Simulation summary

CuCd2InS4 (I-42m, No. 121) was studied in DFT (r2SCAN), where its ρ equals 4.75 g cm⁻³, its energy relative to competing phases equals 11 meV/atom and its E_coh equals 3.25 eV per atom.

AuS (C2/m) was studied in r²SCAN + SOC (remark: The undoped crystal's own electrons and holes change the coefficient by 10 μV/K or more up to 10¹⁸ per cm³ at 600 K and up to 10¹⁹ at 900 K, and the second set's often at heavier doping and lower temperature too. Those values, of which some even have their sign reversed, hang on the gap, and on giving electrons and holes the same relaxation time. r2SCAN usually makes a gap too narrow. HSE06 gives these bands a gap of 1.00 eV), where its intrinsic S(300 K) along the σ_max axis equals -400 μV K⁻¹, its intrinsic S(600 K) along the σ_max axis equals -236 μV K⁻¹, its intrinsic S(900 K) along the σ_max axis equals -179 μV K⁻¹, its undoped Seebeck coefficient along the second-best conducting direction at 300 K equals -624 μV K⁻¹, its undoped Seebeck coefficient along the second-best conducting direction at 600 K equals -343 μV K⁻¹ and its undoped Seebeck coefficient along the second-best conducting direction at 900 K equals -230 μV K⁻¹.